{"compound": "F4Pd", "space_group": "Fdd2", "method": "r2SCAN with spin–orbit coupling", "remark": "The undoped crystal's own electrons and holes change the coefficient by 10 μV/K or more up to 10¹⁹ per cm³ at 900 K, and the second set's often at heavier doping and lower temperature too. Those values hang on the gap, and on giving electrons and holes the same relaxation time. r2SCAN usually makes a gap too narrow. HSE06 gives these bands a gap of 2.97 eV; The holes are so heavy that they may hop rather than move in bands, which the calculation assumes", "intrinsic a-axis conductivity normalised by the relaxation time τ at 600 K [×10¹⁸ per Ω m s]": 4.9e-05, "intrinsic a-axis conductivity normalised by the relaxation time τ at 900 K [×10¹⁸ per Ω m s]": 0.0048, "intrinsic σ/τ along b at 600 K [×10¹⁸ per Ω m s]": 7.2e-05, "intrinsic σ/τ along b at 900 K [×10¹⁸ per Ω m s]": 0.0068, "c-axis electrical conductivity per relaxation time σ/τ of the undoped material at 600 K [×10¹⁸ per Ω m s]": 4.3e-05, "c-axis electrical conductivity per relaxation time σ/τ of the undoped material at 900 K [×10¹⁸ per Ω m s]": 0.0036}
{"compound": "Cu3TiZn4", "space_group": "P4/mmm", "method": "r²SCAN", "shortest Cu–Zn bond length [Å]": 2.54, "shortest Ti–Zn bond length [Å]": 2.67}
{"compound": "ordered Cd0.25Hg0.75S", "space_group": "R3m", "system": "[1-100] axis strained uniaxially by +2.4%", "method": "PBEsol", "average volume per atom [Å^3/atom]": 25}
{"compound": "AsGa4N2Sb", "space_group": "P-4m2", "method": "PBEsol", "remark": "doubtful", "reflectance at 589 nm [%]": 22.11, "RI at 589 nm": 2.620}
{"compound": "CaCo2Zn", "space_group": "R3m", "method": "r²SCAN", "Ca magnetic moment [Bohr magnetons]": -0.09, "Zn magnetic moment [Bohr magnetons]": -0.05}
{"compound": "LT-H4Mg2Ni", "method": "r2SCAN with spin–orbit coupling", "intrinsic electrical conductivity in the most conductive direction divided by the relaxation time at 900 K [×10¹⁸ per Ω m s]": 0.00019, "undoped electrical conductivity over relaxation time along the second principal axis at 900 K [×10¹⁸ per Ω m s]": 0.00016, "lowest principal conductivity over scattering time at 900 K without doping [×10¹⁸ per Ω m s]": 0.00013}
{"compound": "C14H19N", "space_group": "P-1", "method": "HSE06", "calculated smallest valence-to-conduction band separation at the same k-point [eV]": 4.79, "calculated E_gap with SO coupling [eV]": 4.79}
{"compound": "AlBi2Pd8", "space_group": "C2/m", "method": "r²SCAN", "ε″ (interband, 0.5 eV)": 90, "ε″ (interband, 0.75 eV)": 55, "ε″ (interband, 1 eV)": 40, "ε″ (interband, 1.25 eV)": 37, "ε″ (interband, 1.5 eV)": 29, "ε″ (interband, 2 eV)": 19}
{"compound": "AgF3Zn", "space_group": "R-3c", "system": "CB electrons", "method": "HSE06 with spin–orbit coupling", "largest ratio of power factor to scattering time at 300 K [×10¹⁰ W/(m K² s)]": 2.8, "largest ratio of power factor to scattering time at 600 K [×10¹⁰ W/(m K² s)]": 7.8, "largest ratio of power factor to scattering time at 900 K [×10¹⁰ W/(m K² s)]": 14}
{"compound": "Zn(AsF6)F", "space_group": "Imma", "method": "r²SCAN", "wavenumber of the most intense infrared band [1/cm]": 622, "integrated molar absorption coefficient of the strongest IR band [km/mol]": 411, "total integrated IR intensity [km/mol]": 1906, "max. polar LO freq. [1/cm]": 795}
{"compound": "Ca3Ge4", "space_group": "P63/m", "system": "silicon-for-germanium substitution, Wyckoff position 2d (2/3, 1/3, 0.25), most favorable growth conditions for the defect", "method": "r2SCAN with HSE06 band edges", "formation energy at the VBM for charge state 0 [eV]": -0.07}
{"compound": "BaGa3Ir2", "space_group": "Cmcm", "method": "r²SCAN", "plasma frequency ω_p [eV]": 3.30, "r.m.s. Fermi speed [×10⁵ m/s]": 4.60, "product of resistivity and mean free path [×10⁻¹⁶ Ω m²]": 22.3, "lowest Drude plasma frequency [eV]": 3.17, "maximum plasma frequency [eV]": 3.52, "product of bulk resistivity and mean free path (ρ_0λ) along the optimal axis [×10⁻¹⁶ Ω m²]": 20.4}
{"compound": "C2Nb3", "space_group": "P-3m1", "method": "r²SCAN", "ε″ (interband, 0.5 eV)": 75, "ε″ (interband, 0.75 eV)": 49, "ε″ (interband, 1 eV)": 37, "ε″ (interband, 1.25 eV)": 34, "ε″ (interband, 1.5 eV)": 34, "ε″ (interband, 2 eV)": 26}
{"compound": "Ag2S4SbSn", "space_group": "P2/m", "method": "PET-OMat-S (machine-learned potential)", "average volume per atom [Å^3/atom]": 21}
{"compound": "Co2Ni3Pd3", "space_group": "Cm", "method": "PBEsol", "N(E) within ~0.4 eV of E_F [states/eV per atom]": 1.253, "spin polarization P close to the Fermi level [%]": -63.41, "highest spin moment of any atom [Bohr magnetons]": 1.876}
{"compound": "Se4Sn2U", "space_group": "Pbam", "method": "r2SCAN+rVV10", "energy above the hull (EAH) [meV/atom]": 39, "cohesion energy [eV/atom]": 4.28, "crystal density [g/cm^3]": 6.15, "energy of formation including the spin-orbit interaction [eV/atom]": -0.880}
{"compound": "CaGaGe", "space_group": "P63/mmc", "method": "HSE06 with spin–orbit coupling", "intrinsic Seebeck coefficient at 300 K [uV/K]": -16, "intrinsic Seebeck coefficient at 600 K [uV/K]": -32, "intrinsic Seebeck coefficient at 900 K [uV/K]": -43}
{"compound": "SSe2Zn3", "space_group": "Cc", "method": "r2SCAN+rVV10", "r2SCAN-BTE phonon thermal conductivity at 300 K, maximised over all directions [W/m·K]": 15.99}
{"compound": "AlEuF6", "space_group": "Fm-3m", "method": "r²SCAN", "Eu magnetic moment [Bohr magnetons]": 5.87}
{"compound": "CaVPt2Sn", "space_group": "I-4m2", "method": "r2SCAN+SOC", "heat of formation [eV/atom]": -0.6}
{"compound": "BaS", "space_group": "Pm-3m", "system": "at 1.5 GPa", "method": "HLE17", "average electron effective mass [m_e]": 0.46}
{"compound": "BrCl5Pb", "space_group": "C2/c", "method": "r2SCAN+rVV10", "heat of formation [eV/atom]": -0.6}
{"compound": "ordered Mg0.125Zn0.875O", "space_group": "P3m1", "method": "HSE06", "lattice contribution to the a-axis thermal conductivity at 300 K (HSE06 + BTE) [W/m·K]": 33.26, "HSE06-BTE κ_l ∥ b at 300 K [W/m·K]": 33.26, "c-axis lattice thermal conductivity at 300 K from the Boltzmann transport equation with HSE06 [W/m·K]": 37.25, "phonon mean free path at 50% cumulative lattice thermal conductivity at 300 K (BTE, HSE06) [nm]": 205.3, "isotropic average of κ_l at 300 K in the absence of isotopic disorder (HSE06 Boltzmann transport calculation) [W/m·K]": 37.24, "τ_4ph⁻¹/τ_tot⁻¹ for heat-carrying phonons at T = 300 K (HSE06, Boltzmann equation) [%]": 9.0}
{"compound": "Cu13MoS16Si3", "space_group": "P-43n", "method": "r²SCAN", "V_zz(Mo) [×10²¹ V/m²]": 0.00, "V_zz(Si) [×10²¹ V/m²]": 0.17, "electric field gradient asymmetry η at the silicon nucleus": 0.00}